Computed values

1. C4H3N3 (space group No. 7): r2SCAN+rVV10 average electron effective mass 5.00 m0
2. strontium zincate (SrZnO2) (space group No. 152): r2SCAN meta-GGA average electron effective mass 0.39 m0
3. Hg2Zn4S5Se (space group No. 160): DFT (PBEsol) average electron effective mass 0.08 m0
4. Rb3Ac3HfO8 (space group No. 166): r2SCAN meta-GGA average electron effective mass 0.54 m0
5. BaHgCr2O8 (space group R-3): r2SCAN meta-GGA average electron effective mass 3.90 m0
6. Ga2SnI6 (space group No. 146), 2D slab, 1-layer slab: r2SCAN+D3(BJ) average electron effective mass 0.62 m0
7. Bi3Tl3Se2STe3 (space group Cm): r2SCAN meta-GGA average electron effective mass 0.14 m0
8. hafnium germanate (HfGeO4) (space group No. 8): PBEsol+U average electron effective mass 0.51 m0
9. Ag4CuCl5 (space group No. 160): GFN1-xTB (tight binding) average electron effective mass 0.81 m0
10. PbAl2ZrO6 (space group No. 164): r2SCAN meta-GGA average electron effective mass 1.55 m0
11. C13H15NO3 (space group No. 2): r2SCAN+rVV10 average electron effective mass 40.00 m0
12. AcZnSbO5 (space group No. 15): r2SCAN meta-GGA average electron effective mass 0.33 m0